Ga2AsPS6Se2 [P1, #1]; PET-OMAD-S (machine-learned potential); unit cell volume: 281.1 Å³; number of atoms in the cell: 12; volume per atom: 23.42 Å³
MgBeO2 [I-42d]; r2SCAN; unit cell volume (Z = 4): 144.5 Å³
HfSnSe2Te2 [P-3m1, #164]; HSE06+D3(BJ); unit cell volume: 157.4 Å³; number of formula units Z: 1
HfTi6N7 (hafnium titanium nitride) [C2/m, #12]; PBE; unit cell volume (28 atoms): 278.3 Å³; volume per atom: 9.940 Å³
CsAlMo2O8 (cesium aluminum molybdenum oxide) [P-3m1, #164]; PBEsol; unit cell volume (Z = 1): 215.0 Å³; volume per atom: 17.92 Å³
ullmannite-type IrSbS; r2SCAN; unit cell volume (12 atoms): 224.0 Å³; volume per atom: 18.67 Å³
ScCuOS [R-3m, #166]; r2SCAN; unit cell volume (hexagonal axes): 327.9 Å³; number of atoms in the cell: 24; volume per atom: 13.66 Å³
TmFe6Ge6 (thulium iron germanide) [Immm, #71]; r2SCAN; unit cell volume (78 atoms): 1101 Å³
PmNiO3 (promethium nickel oxide) [P21/m, #11]; r2SCAN+U; unit cell volume: 111.9 Å³; number of formula units Z: 2; volume per atom: 11.19 Å³
RhCuAl2 [P4/mmm]; PBEsol; unit cell volume (Z = 1): 52.20 Å³
ScCd3AlO6 (scandium cadmium aluminum oxide) [R3m, #160]; LDA; unit cell volume (hexagonal axes): 426.3 Å³; number of formula units Z: 3
Pb2MoO5 [C2/m]; r2SCAN+rVV10; unit cell volume: 539.2 Å³; number of atoms in the cell: 32; volume per atom: 16.85 Å³
zinc-blende BeSe; r2SCAN; unit cell volume (Z = 4): 137.6 Å³
Sr2Bi2O2Se3 [C2/m, #12]; PBEsol; unit cell volume (Z = 2): 431.1 Å³; volume per atom: 23.95 Å³
Ca-Mg-Au compound Ca4MgAu [F-43m, #216]; r2SCAN; unit cell volume: 3133 Å³; number of formula units Z: 16
ScHf5N5 (scandium hafnium nitride) [C2/m, #12]; r2SCAN; unit cell volume: 275.7 Å³; number of atoms in the cell: 22